r²SCAN shifted to the HSE06 gap gives Rb3Ho2ErO6 (space group C2/m) (remark: 4f levels left out) a direct absorption edge (α = 1 μm⁻¹) of 5.30 eV, a calculated offset of the absorption onset above the band gap of 0.19 eV, a direct absorption edge (α = 10 μm⁻¹) of 5.60 eV, a direct-transition absorption coefficient α(589 nm) of 0.00 per μm and a theoretical maximum power conversion efficiency of a 0.5 μm thick solar cell from direct absorption of 0.0 %.
r²SCAN+rVV10 predicts that a neutral Ge-on-Sn antisite (Ge_Sn) (site 1 of 2) in ordered Sn₀.₂₅Ge₀.₇₅Se₀.₈₇₅Te₀.₁₂₅ (space group #6) (32-atom cell) has a mean radial displacement of the defect's first coordination shell (positive outward) of -0.068 Å and a maximum atomic displacement in the host lattice of 0.089 Å.